Simulation summary

Compound & Symmetry & Theory & ⟨dNN⟩ (Cu site, 12-fold coordination) [Å] \\
\hline
TiPd2Cu4 & C2/m & DFT-r2SCAN & 2.650 \\